Simulation summary

1. PBr3 in P63, No. 173: rev-vdW-DF2 unit cell volume 258.2 Å³, number of atoms in the cell 8
2. InGa4Sb5 in I-4m2: r2SCAN unit cell volume 602.6 Å³, number of formula units Z 2
3. TaNbSe5 in P2/m: SevenNet-l3i5 (machine-learned potential) unit cell volume (14 atoms) 408.7 Å³, volume per atom 29.19 Å³
4. TaNi5 in F-43m, No. 216: SOGGA unit cell volume (24 atoms) 272.7 Å³